Simulation summary

Cs3(B12H12)Br (R-3m), electrons / HSE06 + spin-orbit coupling / 900 K Seebeck coefficient when doped to 1e+18 carriers per cubic centimeter: -532 μV K⁻¹ / 900 K Seebeck coefficient when doped to 1e+19 carriers per cubic centimeter: -337 μV K⁻¹ / 900 K Seebeck coefficient when doped to 1e+20 carriers per cubic centimeter: -164 μV K⁻¹
rhombohedral ScIn3S6 (R3), valence-band holes / HSE06 + spin-orbit coupling / 900 K Seebeck coefficient when doped to 1e+18 carriers per cubic centimeter: 791 μV K⁻¹ / 900 K Seebeck coefficient when doped to 1e+19 carriers per cubic centimeter: 592 μV K⁻¹ / 900 K Seebeck coefficient when doped to 1e+20 carriers per cubic centimeter: 395 μV K⁻¹ / 900 K Seebeck coefficient when doped to 1e+21 carriers per cubic centimeter: 204 μV K⁻¹
triclinic GaSe2 (P-1), valence-band holes / r2SCAN + spin-orbit coupling (remark: The undoped crystal's own electrons and holes change the coefficient by 10 μV/K or more up to 10¹⁸ per cm³ at 600 K and up to 10¹⁹ at 900 K, and the second set's often at heavier doping and lower temperature too. Those values, of which some even have their sign reversed, hang on the gap, and on giving electrons and holes the same relaxation time. r2SCAN usually makes a gap too narrow. HSE06 gives these bands a gap of 1.34 eV) / 900 K Seebeck coefficient when doped to 1e+18 carriers per cubic centimeter: -293 μV K⁻¹ / 900 K Seebeck coefficient when doped to 1e+19 carriers per cubic centimeter: 351 μV K⁻¹ / 900 K Seebeck coefficient when doped to 1e+20 carriers per cubic centimeter: 371 μV K⁻¹ / 900 K Seebeck coefficient when doped to 1e+21 carriers per cubic centimeter: 175 μV K⁻¹
tetragonal MgGaAlTe4 (I-4), free carriers (electrons) / r2SCAN + spin-orbit coupling / 900 K Seebeck coefficient when doped to 1e+18 carriers per cubic centimeter: -528 μV K⁻¹ / 900 K Seebeck coefficient when doped to 1e+19 carriers per cubic centimeter: -333 μV K⁻¹ / 900 K Seebeck coefficient when doped to 1e+20 carriers per cubic centimeter: -165 μV K⁻¹ / 900 K Seebeck coefficient when doped to 1e+21 carriers per cubic centimeter: -88 μV K⁻¹
AlB2-type zirconium diboride (P6/mmm), valence-band holes / r2SCAN + spin-orbit coupling (remark: The undoped crystal's own electrons and holes change the coefficient by 10 μV/K or more up to 10²¹ per cm³ at 300 K, up to 10²¹ at 600 K and up to 10²¹ at 900 K, and the second set's often at heavier doping and lower temperature too. Those values, of which some even have their sign reversed, hang on the overlap, and on giving electrons and holes the same relaxation time. r2SCAN can close a real gap. HSE06 gives these bands no gap) / 900 K Seebeck coefficient when doped to 1e+18 carriers per cubic centimeter: -33 μV K⁻¹ / 900 K Seebeck coefficient when doped to 1e+19 carriers per cubic centimeter: -33 μV K⁻¹ / 900 K Seebeck coefficient when doped to 1e+20 carriers per cubic centimeter: -33 μV K⁻¹ / 900 K Seebeck coefficient when doped to 1e+21 carriers per cubic centimeter: -33 μV K⁻¹
wurtzite gallium phosphide, free carriers (electrons) / r2SCAN + spin-orbit coupling / 900 K Seebeck coefficient when doped to 1e+18 carriers per cubic centimeter: -748 μV K⁻¹ / 900 K Seebeck coefficient when doped to 1e+19 carriers per cubic centimeter: -550 μV K⁻¹ / 900 K Seebeck coefficient when doped to 1e+20 carriers per cubic centimeter: -353 μV K⁻¹ / 900 K Seebeck coefficient when doped to 1e+21 carriers per cubic centimeter: -162 μV K⁻¹
trigonal Li2CeN2 (P-3m1), free carriers (electrons) / r2SCAN + spin-orbit coupling (remark: The undoped crystal's own electrons and holes change the coefficient by 10 μV/K or more up to 10¹⁹ per cm³ at 900 K, and the second set's often at heavier doping and lower temperature too. Those values hang on the gap, and on giving electrons and holes the same relaxation time. r2SCAN usually makes a gap too narrow. HSE06 gives these bands a gap of 2.68 eV; The electrons are so heavy that they may hop rather than move in bands, which the calculation assumes) / 900 K Seebeck coefficient when doped to 1e+18 carriers per cubic centimeter: -23 μV K⁻¹ / 900 K Seebeck coefficient when doped to 1e+19 carriers per cubic centimeter: -681 μV K⁻¹ / 900 K Seebeck coefficient when doped to 1e+20 carriers per cubic centimeter: -500 μV K⁻¹ / 900 K Seebeck coefficient when doped to 1e+21 carriers per cubic centimeter: -301 μV K⁻¹
monoclinic Ca2Ir2Si (C2/c), free carriers (electrons) / r2SCAN + spin-orbit coupling (remark: The undoped crystal's own electrons and holes change the coefficient by 10 μV/K or more up to 10²¹ per cm³ at 300 K, up to 10²¹ at 600 K and up to 10²¹ at 900 K, and the second set's often at heavier doping and lower temperature too. Those values hang on the overlap, and on giving electrons and holes the same relaxation time. HSE06 gives these bands no gap) / 900 K Seebeck coefficient when doped to 1e+18 carriers per cubic centimeter: -20 μV K⁻¹ / 900 K Seebeck coefficient when doped to 1e+19 carriers per cubic centimeter: -20 μV K⁻¹ / 900 K Seebeck coefficient when doped to 1e+20 carriers per cubic centimeter: -19 μV K⁻¹ / 900 K Seebeck coefficient when doped to 1e+21 carriers per cubic centimeter: -17 μV K⁻¹
Ba2TiSnO6 (Fm-3m), holes / HSE06 + spin-orbit coupling / 900 K Seebeck coefficient when doped to 1e+18 carriers per cubic centimeter: 853 μV K⁻¹ / 900 K Seebeck coefficient when doped to 1e+19 carriers per cubic centimeter: 655 μV K⁻¹ / 900 K Seebeck coefficient when doped to 1e+20 carriers per cubic centimeter: 457 μV K⁻¹ / 900 K Seebeck coefficient when doped to 1e+21 carriers per cubic centimeter: 261 μV K⁻¹
K2SiAs2 (Ibam), electrons / HSE06 + spin-orbit coupling / 900 K Seebeck coefficient when doped to 1e+18 carriers per cubic centimeter: -695 μV K⁻¹ / 900 K Seebeck coefficient when doped to 1e+19 carriers per cubic centimeter: -497 μV K⁻¹ / 900 K Seebeck coefficient when doped to 1e+20 carriers per cubic centimeter: -303 μV K⁻¹ / 900 K Seebeck coefficient when doped to 1e+21 carriers per cubic centimeter: -138 μV K⁻¹
rhombohedral Y3Mg2Sb3O14 (R-3m), valence-band holes / HSE06 + spin-orbit coupling / 900 K Seebeck coefficient when doped to 1e+18 carriers per cubic centimeter: 819 μV K⁻¹ / 900 K Seebeck coefficient when doped to 1e+19 carriers per cubic centimeter: 621 μV K⁻¹ / 900 K Seebeck coefficient when doped to 1e+20 carriers per cubic centimeter: 422 μV K⁻¹ / 900 K Seebeck coefficient when doped to 1e+21 carriers per cubic centimeter: 224 μV K⁻¹
aluminate sodalite Sr4Al6O12Se, free carriers (electrons) / HSE06 + spin-orbit coupling / 900 K Seebeck coefficient when doped to 1e+18 carriers per cubic centimeter: -523 μV K⁻¹ / 900 K Seebeck coefficient when doped to 1e+19 carriers per cubic centimeter: -327 μV K⁻¹ / 900 K Seebeck coefficient when doped to 1e+20 carriers per cubic centimeter: -147 μV K⁻¹
brannerite-type zinc metavanadate (C2/m), valence-band holes / HSE06 + spin-orbit coupling / 900 K Seebeck coefficient when doped to 1e+18 carriers per cubic centimeter: 763 μV K⁻¹ / 900 K Seebeck coefficient when doped to 1e+19 carriers per cubic centimeter: 565 μV K⁻¹ / 900 K Seebeck coefficient when doped to 1e+20 carriers per cubic centimeter: 368 μV K⁻¹ / 900 K Seebeck coefficient when doped to 1e+21 carriers per cubic centimeter: 178 μV K⁻¹
chalcopyrite CuBSe2, valence-band holes / HSE06 + spin-orbit coupling / 900 K Seebeck coefficient when doped to 1e+18 carriers per cubic centimeter: 643 μV K⁻¹ / 900 K Seebeck coefficient when doped to 1e+19 carriers per cubic centimeter: 447 μV K⁻¹ / 900 K Seebeck coefficient when doped to 1e+20 carriers per cubic centimeter: 267 μV K⁻¹ / 900 K Seebeck coefficient when doped to 1e+21 carriers per cubic centimeter: 138 μV K⁻¹
ZnSnO2 (C2/m), electrons / HSE06 + spin-orbit coupling / 900 K Seebeck coefficient when doped to 1e+18 carriers per cubic centimeter: -615 μV K⁻¹ / 900 K Seebeck coefficient when doped to 1e+19 carriers per cubic centimeter: -417 μV K⁻¹ / 900 K Seebeck coefficient when doped to 1e+20 carriers per cubic centimeter: -226 μV K⁻¹ / 900 K Seebeck coefficient when doped to 1e+21 carriers per cubic centimeter: -84 μV K⁻¹
orthorhombic Ba3Se2S (Immm), free carriers (electrons) / r2SCAN + spin-orbit coupling / 900 K Seebeck coefficient when doped to 1e+18 carriers per cubic centimeter: -641 μV K⁻¹ / 900 K Seebeck coefficient when doped to 1e+19 carriers per cubic centimeter: -443 μV K⁻¹ / 900 K Seebeck coefficient when doped to 1e+20 carriers per cubic centimeter: -250 μV K⁻¹ / 900 K Seebeck coefficient when doped to 1e+21 carriers per cubic centimeter: -92 μV K⁻¹
triclinic BaZnSn2F8 (P-1), free carriers (electrons) / HSE06 + spin-orbit coupling / 900 K Seebeck coefficient when doped to 1e+18 carriers per cubic centimeter: -767 μV K⁻¹ / 900 K Seebeck coefficient when doped to 1e+19 carriers per cubic centimeter: -569 μV K⁻¹ / 900 K Seebeck coefficient when doped to 1e+20 carriers per cubic centimeter: -372 μV K⁻¹ / 900 K Seebeck coefficient when doped to 1e+21 carriers per cubic centimeter: -185 μV K⁻¹
trigonal ytterbium(II) iodide (P-3m1), valence-band holes / HSE06 + spin-orbit coupling (remark: The holes are so heavy that they may hop rather than move in bands, which the calculation assumes) / 900 K Seebeck coefficient when doped to 1e+18 carriers per cubic centimeter: 933 μV K⁻¹ / 900 K Seebeck coefficient when doped to 1e+19 carriers per cubic centimeter: 735 μV K⁻¹ / 900 K Seebeck coefficient when doped to 1e+20 carriers per cubic centimeter: 536 μV K⁻¹ / 900 K Seebeck coefficient when doped to 1e+21 carriers per cubic centimeter: 337 μV K⁻¹
BiGa2BO6 (C2/c), electrons / HSE06 + spin-orbit coupling / 900 K Seebeck coefficient when doped to 1e+18 carriers per cubic centimeter: -755 μV K⁻¹ / 900 K Seebeck coefficient when doped to 1e+19 carriers per cubic centimeter: -556 μV K⁻¹ / 900 K Seebeck coefficient when doped to 1e+20 carriers per cubic centimeter: -358 μV K⁻¹ / 900 K Seebeck coefficient when doped to 1e+21 carriers per cubic centimeter: -159 μV K⁻¹
orthorhombic KAuSe (Cmcm), valence-band holes / r2SCAN + spin-orbit coupling / 900 K Seebeck coefficient when doped to 1e+18 carriers per cubic centimeter: 718 μV K⁻¹ / 900 K Seebeck coefficient when doped to 1e+19 carriers per cubic centimeter: 520 μV K⁻¹ / 900 K Seebeck coefficient when doped to 1e+20 carriers per cubic centimeter: 328 μV K⁻¹ / 900 K Seebeck coefficient when doped to 1e+21 carriers per cubic centimeter: 160 μV K⁻¹
trigonal BaAg2MgV2O8 (P-3), free carriers (electrons) / r2SCAN + spin-orbit coupling (remark: The electrons are so heavy that they may hop rather than move in bands, which the calculation assumes) / 900 K Seebeck coefficient when doped to 1e+18 carriers per cubic centimeter: -908 μV K⁻¹ / 900 K Seebeck coefficient when doped to 1e+19 carriers per cubic centimeter: -710 μV K⁻¹ / 900 K Seebeck coefficient when doped to 1e+20 carriers per cubic centimeter: -512 μV K⁻¹ / 900 K Seebeck coefficient when doped to 1e+21 carriers per cubic centimeter: -314 μV K⁻¹
orthorhombic Ca2InN (Cmcm), valence-band holes / r2SCAN + spin-orbit coupling (remark: The undoped crystal's own electrons and holes change the coefficient by 10 μV/K or more up to 10²¹ per cm³ at 300 K, up to 10²¹ at 600 K and up to 10²¹ at 900 K, and the second set's often at heavier doping and lower temperature too. Those values hang on the overlap, and on giving electrons and holes the same relaxation time. r2SCAN can close a real gap. HSE06 gives these bands no gap) / 900 K Seebeck coefficient when doped to 1e+18 carriers per cubic centimeter: 10 μV K⁻¹ / 900 K Seebeck coefficient when doped to 1e+19 carriers per cubic centimeter: 11 μV K⁻¹ / 900 K Seebeck coefficient when doped to 1e+20 carriers per cubic centimeter: 11 μV K⁻¹ / 900 K Seebeck coefficient when doped to 1e+21 carriers per cubic centimeter: 10 μV K⁻¹
Sr3Ca3SnS8 (R-3m), electrons / r2SCAN + spin-orbit coupling / 900 K Seebeck coefficient when doped to 1e+18 carriers per cubic centimeter: -519 μV K⁻¹ / 900 K Seebeck coefficient when doped to 1e+19 carriers per cubic centimeter: -323 μV K⁻¹ / 900 K Seebeck coefficient when doped to 1e+20 carriers per cubic centimeter: -146 μV K⁻¹
orthorhombic Zn2NI (Pnma), free carriers (electrons) / r2SCAN + spin-orbit coupling / 900 K Seebeck coefficient when doped to 1e+18 carriers per cubic centimeter: -433 μV K⁻¹ / 900 K Seebeck coefficient when doped to 1e+19 carriers per cubic centimeter: -241 μV K⁻¹ / 900 K Seebeck coefficient when doped to 1e+20 carriers per cubic centimeter: -89 μV K⁻¹
monoclinic double perovskite Sr2InNbO6, valence-band holes / r2SCAN + spin-orbit coupling / 900 K Seebeck coefficient when doped to 1e+18 carriers per cubic centimeter: 879 μV K⁻¹ / 900 K Seebeck coefficient when doped to 1e+19 carriers per cubic centimeter: 681 μV K⁻¹ / 900 K Seebeck coefficient when doped to 1e+20 carriers per cubic centimeter: 483 μV K⁻¹ / 900 K Seebeck coefficient when doped to 1e+21 carriers per cubic centimeter: 287 μV K⁻¹